Computed values

| Crystal | Symmetry | Theory | Result |
|---|---|---|---|
| tetragonal MgIn2GeN4 | I-42m | PBEsol | cell volume V (16 atoms) 217.4 Å³; volume per atom 13.59 Å³ |
| rhombohedral LiZr2Ta2C3O2 | R-3m | r²SCAN | volume of the conventional unit cell (hexagonal axes, 30 atoms) 340.5 Å³; volume per atom 11.35 Å³ |
| monoclinic Na3LuBr6 | C2 | r²SCAN+rVV10 | unit cell volume 589.6 Å³; number of formula units Z 2; volume per atom 29.48 Å³ |
| tetragonal HfZrCo2Ni2Zn2 | P-4m2 | PBEsol | cell volume V 106.4 Å³; number of formula units Z 1; volume per atom 13.30 Å³ |